DFT results

r2SCAN gives Ta2Nb5Ru (Pbam) a plasma energy of 6.36 eV, an rms band velocity at the Fermi level of 5.48 ×10⁵ m/s, a λ × ρ_0 of 7.22 ×10⁻¹⁶ Ω m², a lowest free-carrier plasma energy of 5.12 eV, a maximum plasma frequency of 6.92 eV and a ρλ along the most favorable axis of 5.94 ×10⁻¹⁶ Ω m².